Cs2KYCl6 [Fm-3m, cubic] | DFT (r2SCAN) | conventional cell volume 1400 Å³ | number of formula units Z 4 | volume per atom 35.01 Å³
RePt8 [I4/mmm, tetragonal] | GFN1-xTB (tight binding) | conventional cell volume (Z = 2) 310.9 Å³
Cd6S5Se [C222] | DFT (r2SCAN) | conventional cell volume (24 atoms) 622.4 Å³
HfTi2GeO8 [Pmmm, orthorhombic] | DFT (PBE) | conventional cell volume 131.9 Å³ | number of atoms in the cell 12 | volume per atom 10.99 Å³